Simulation summary

Task: estimate the r2SCAN meta-GGA result for Ag2BiSb (space group Pmma) (1 + 1 superlattice).
Answer: average distance between Sb and its 12 nearest neighbours 3.494 Å